Calculated properties

## tetragonal LaY3B24 (P4/mmm)
r²SCAN results
ε2 at 3 eV excluding the intraband (Drude) term: 6.6
ε2 at 5 eV excluding the intraband (Drude) term: 8.5

## tetragonal Ca4La2Bi3O2 (I4/mmm)
r2SCAN+rVV10 results
ε2 at 3 eV excluding the intraband (Drude) term: 6.4
ε2 at 5 eV excluding the intraband (Drude) term: 9.7

## orthorhombic Zr2Pd3Si4 (Cmce)
r²SCAN results
ε2 at 0.5 eV excluding the intraband (Drude) term: 45
ε2 at 0.75 eV excluding the intraband (Drude) term: 36
ε2 at 1 eV excluding the intraband (Drude) term: 30
ε2 at 1.25 eV excluding the intraband (Drude) term: 29
ε2 at 1.5 eV excluding the intraband (Drude) term: 26
ε2 at 2 eV excluding the intraband (Drude) term: 19

## Sr3Au9Sn2 (Immm)
r²SCAN results
ε2 at 3 eV excluding the intraband (Drude) term: 7.0
ε2 at 5 eV excluding the intraband (Drude) term: 5.3

## orthorhombic BiIn3Te4 (Immm)
r2SCAN+rVV10 results
ε2 at 0.5 eV excluding the intraband (Drude) term: 71
ε2 at 0.75 eV excluding the intraband (Drude) term: 34
ε2 at 1 eV excluding the intraband (Drude) term: 22
ε2 at 1.25 eV excluding the intraband (Drude) term: 13
ε2 at 1.5 eV excluding the intraband (Drude) term: 13
ε2 at 2 eV excluding the intraband (Drude) term: 22

## Ti2Ta2C3 (C2/m)
r²SCAN results
ε2 at 0.5 eV excluding the intraband (Drude) term: 61
ε2 at 0.75 eV excluding the intraband (Drude) term: 46
ε2 at 1 eV excluding the intraband (Drude) term: 34
ε2 at 1.25 eV excluding the intraband (Drude) term: 27
ε2 at 1.5 eV excluding the intraband (Drude) term: 23
ε2 at 2 eV excluding the intraband (Drude) term: 17

## BaAu2AlSe4 (I222)
r2SCAN+rVV10 results
ε2 at 0.5 eV excluding the intraband (Drude) term: 4.5
ε2 at 0.75 eV excluding the intraband (Drude) term: 7.8
ε2 at 1 eV excluding the intraband (Drude) term: 7.4
ε2 at 1.25 eV excluding the intraband (Drude) term: 4.4
ε2 at 1.5 eV excluding the intraband (Drude) term: 3.3
ε2 at 2 eV excluding the intraband (Drude) term: 1.9

## hexagonal Zr4Mo3 (P6/mmm)
r²SCAN results
ε2 at 3 eV excluding the intraband (Drude) term: 21
ε2 at 5 eV excluding the intraband (Drude) term: 8.3

## orthorhombic Co3Ir (Cmmm)
r²SCAN results
ε2 at 0.5 eV excluding the intraband (Drude) term: 76
ε2 at 0.75 eV excluding the intraband (Drude) term: 48
ε2 at 1 eV excluding the intraband (Drude) term: 37
ε2 at 1.25 eV excluding the intraband (Drude) term: 33
ε2 at 1.5 eV excluding the intraband (Drude) term: 29
ε2 at 2 eV excluding the intraband (Drude) term: 25

## CuAgZn (Imm2)
r²SCAN results
ε2 at 0.5 eV excluding the intraband (Drude) term: 14
ε2 at 0.75 eV excluding the intraband (Drude) term: 16
ε2 at 1 eV excluding the intraband (Drude) term: 31
ε2 at 1.25 eV excluding the intraband (Drude) term: 16
ε2 at 1.5 eV excluding the intraband (Drude) term: 6.6
ε2 at 2 eV excluding the intraband (Drude) term: 2.0

## tetragonal LaY3Mg2 (P4/mmm)
r²SCAN results
ε2 at 0.5 eV excluding the intraband (Drude) term: 74
ε2 at 0.75 eV excluding the intraband (Drude) term: 48
ε2 at 1 eV excluding the intraband (Drude) term: 32
ε2 at 1.25 eV excluding the intraband (Drude) term: 23
ε2 at 1.5 eV excluding the intraband (Drude) term: 19
ε2 at 2 eV excluding the intraband (Drude) term: 18

## orthorhombic Ca2LaS3 (Immm)
r²SCAN results
ε2 at 3 eV excluding the intraband (Drude) term: 0.33
ε2 at 5 eV excluding the intraband (Drude) term: 3.8